Computed values

Within DFT-r2SCAN, Zr5NbC5 in C2/m is found to have a density ρ of 6.65 g/cm³, a decomposition energy ΔEd (compound minus competing phases) of 66 meV/atom, an atomisation energy per atom of 7.50 eV per atom and a DOS at the Fermi level of 0.29 per eV per atom.
Within r²SCAN+U, Cs2CoSiO4 in Cmc21 is found to have a density ρ of 4.66 g/cm³ and a decomposition energy ΔEd (compound minus competing phases) of -28 meV/atom.
Within r²SCAN+D3(BJ), SnPt2STe2Se3 in Cm is found to have a density ρ of 7.710 g/cm³, an average nearest-neighbor distance of 2.538 Å, a unit cell dimension a of 19.80 Å, a lattice constant b of 3.826 Å, a c-axis lattice parameter of 5.874 Å and a conventional unit cell angle β of 90.46 degrees.
Within r²SCAN+U, BaCrV2O8 in P-3m1 is found to have a density ρ of 3.84 g/cm³.
amorphous Zr50Ti42La8 oxide was studied in r²SCAN+rVV10 (remark: a learned potential made the glass), where its density ρ equals 5.00 g/cm³.
SrPdZn2Ge in Imm2 was studied in DFT-r2SCAN, where its density ρ equals 6.63 g/cm³.
V2O3F in Cmcm was studied in r²SCAN+U, where its density ρ equals 4.43 g/cm³ and its decomposition energy ΔEd (compound minus competing phases) equals 3 meV/atom. In experiments on V2O3F (rutile, P42/mnm), the density is 4.57 g/cm³ (X-ray density, X-ray cell).
Within r²SCAN+rVV10, non-crystalline (Ta2O5)0.429(Bi2O3)0.259(GeO2)0.214(La2O3)0.098 (remark: a learned potential made the glass) is found to have a density ρ of 7.665 g/cm³, a tensile modulus of 75.398 GPa, an average coordination number of the cations of 5.770, a mean bond length of 2.138 Å and a formation energy per atom of -2.587 eV per atom.